Calculated properties

[r²SCAN] cubic palladium monosilicide (PdSi) (P2_13, No. 198): volume of the unit cell (Z = 4) = 113.4 Å³
[GGA-PBEsol] bct Sn (I4/mmm): unit cell volume (2 atoms) = 52.59 Å³
[r²SCAN] monoclinic Mo2 N3 Y1 (P2_1/c, No. 14): volume of the unit cell = 875.5 Å³, number of formula units Z = 12, volume per atom = 12.16 Å³
[GGA-PBEsol] rhombohedral Ag3 Au1 Se1 Te1 (R3, No. 146): unit cell volume (hexagonal axes) = 411.2 Å³, number of atoms in the cell = 18
[AM05] monoclinic Ge1 Sn1 (P2, No. 3): volume of the unit cell = 181.2 Å³, number of formula units Z = 4, volume per atom = 22.65 Å³
[r2SCAN+rVV10] tetragonal Al1 Fe1 Sb1 (I4/mmm, No. 139): volume of the unit cell (12 atoms) = 221.4 Å³
[GGA-PBEsol] SrSnF6 (R-3): unit cell volume (hexagonal axes, Z = 3) = 318.0 Å³
[LDA] B2CTe (P3m1): unit cell volume (Z = 1) = 48.74 Å³